Simulation summary

Calculations on Pt4Ge2As3Se3 in P21, no. 4 with r2SCAN yield a magnetic moment per atom of 0.00 Bohr magnetons per atom.